DFT results

When SrZn3As3 [P63/m] is calculated with HSE06, the calculated VBM–CBM gap is 0.00 eV.
When BiCuO2 [P63/mmc] is calculated with r2SCAN, the energy spacing of the two uppermost valence bands is 0.50 eV.
When Zr2Ni2Ga [Cmmm] is calculated with HSE06, the calculated VBM–CBM gap is 0.00 eV.
We ran r2SCAN on Pd13Si2 [P-1] and found that its C45 is 10.7 GPa, its C46 is 11.8 GPa and its C56 is -4.4 GPa.
When ZrRh2Pd [P4/mmm] is calculated with r2SCAN, the reflectivity (450 nm) is 57 %, the reflectivity (550 nm) is 54 %, the reflectivity (633 nm) is 46 % and the reflectivity (650 nm) is 46 %.
We ran r²SCAN+rVV10 shifted to the HSE06 gap on UBr2Cl [Cmcm] and found that its n∞ is 2.11, its electronic dielectric constant is 4.45, its refractive index n (λ = 589 nm) is 2.43, its long-wavelength Δn is 0.342, its Δn(589 nm) is 1.018 and its E_onset (direct absorption, α = 1/μm) is 1.86 eV.
When Mg3Ir4Sn [Pmmm] is calculated with r2SCAN, the ε1 at 633 nm is -0.84 and the imaginary dielectric function ε2(633 nm) is 17.
When a two-dimensional structure of NbTe5 [Cmcm] (1-layer-thick film) is calculated with SCAN+rVV10, the electron work function is 4.21 eV.
We ran r²SCAN+rVV10 on LiIn2S3I [Cm] and found that its electron effective mass for density of states calculations is 0.29 mₑ, its CB effective density of states at 300 K is 3.9e+18 per cm³, its gap to the next-higher conduction band is 0.85 eV, its effective mass of a hole (m*h) is 0.98 mₑ, its mdh* is 3.9 mₑ and its NV (300 K) is 2e+20 per cm³.
When Ca3Pd8Bi [R3m] is calculated with r2SCAN, the reflectivity (450 nm) is 50 %, the reflectivity (550 nm) is 55 %, the reflectivity (633 nm) is 58 % and the reflectivity (650 nm) is 59 %.
We ran r²SCAN+rVV10 on amorphous 55Al2O3–45MgO (mol%) (remark: a learned potential made the glass) and found that its cv (harmonic, 100 K) is 0.238 J g⁻¹ K⁻¹, its cv (harmonic, 150 K) is 0.421 J g⁻¹ K⁻¹, its cv (harmonic, 200 K) is 0.582 J g⁻¹ K⁻¹, its cv (harmonic, 250 K) is 0.712 J g⁻¹ K⁻¹, its cv (harmonic, 300 K) is 0.814 J g⁻¹ K⁻¹ and its cv (harmonic, 400 K) is 0.952 J g⁻¹ K⁻¹.
We ran r²SCAN+rVV10 on Pm-3m ScAl3(111) on P63/mmc AgCoO2(0001) and found that its shortest interatomic distance across the interface is 2.53 Å and its interfacial dipole is 0.43 eV.
We ran r2SCAN on Ba2YbTaO6 [Fm-3m] and found that its net magnetization is 0.079 T.
When YPd6Al [P4/mmm] is calculated with r2SCAN, the 4d orbital population per Y atom (occupied states) is 2.0, the EF-referenced center of mass of the occupied Y 4d partial DOS is -2.60 eV, the 4d orbital population per Pd atom (occupied states) is 9.3, the EF-referenced center of mass of the occupied Pd 4d partial DOS is -2.65 eV, the 3p orbital population per Al atom (occupied states) is 1.8 and the EF-referenced center of mass of the occupied Al 3p partial DOS is -3.95 eV.
We ran r²SCAN+D3(BJ) on C10H10O4Te2 [P-1] (external pressure of 1 GPa) and found that its average electron effective mass is 1.24 mₑ.
When CsGaCr2O8 [C2/m] is calculated with r2SCAN, the magnitude of CQ(Ga) is 4.55 MHz, the highest NQR transition frequency for Ga is 2.38 MHz, the EFG Vzz (Cr) is 0.73 ×10²¹ V/m², the asymmetry parameter η of the Cr EFG tensor is 0.31, the magnitude of CQ(Cr) is 2.64 MHz and the highest NQR transition frequency for Cr is 1.34 MHz.
When delta′-Ti2N is calculated with r2SCAN, the 3d orbital population per Ti atom (occupied states) is 2.7, the EF-referenced center of mass of the occupied Ti 3d partial DOS is -2.15 eV, the 2p orbital population per N atom (occupied states) is 4.2 and the EF-referenced center of mass of the occupied N 2p partial DOS is -5.44 eV.
When As in place of Si at the interface of β-Si3N4 on Si(111) (1.95×10¹⁴ per cm²) is calculated with r2SCAN (remark: another sort of site lies lower; an idealized interface; this method failed its lab check), the E_bulk − E_interface for a substitutional dopant on the Si site of β-Si3N4, with E_interface taken at the main interface site is 5.93 eV and the E_bulk − E_interface for a substitutional dopant on the N site of β-Si3N4, with E_interface taken at the main interface site is 3.36 eV.
When MnAgGa2Te4 [I-42m] is calculated with r2SCAN, the net magnetization is 0.55 μ_B/atom.
When the W vacancy (VW) in WSeS [P-3m1] (defect formation energy minimized over growth conditions) is calculated with r²SCAN+rVV10 with HSE06 band edges, the ΔHf (EF = E_VBM + Eg/2) is 3.77 eV.
We ran HSE06+D3 on KH2I [Pmmn] and found that its lowest optical phonon frequency at Γ (imaginary shown as negative) is -179.0 cm^-1.
When a ZrOs/ZnO(000-1) Schottky contact is calculated with r2SCAN, the interfacial energy per unit area (γ_int) is -1.22 J/m^2.
We ran PBEsol on NaRhS2 [P-3m1] (uniaxial [11-20] strain of +2%, laterally clamped) and found that its calculated VBM–CBM gap is 0.78 eV.
When Ru2AgZn9 [P4/mmm] is calculated with r2SCAN, the reflectivity (450 nm) is 50 %, the reflectivity (550 nm) is 58 %, the reflectivity (633 nm) is 62 % and the reflectivity (650 nm) is 62 %.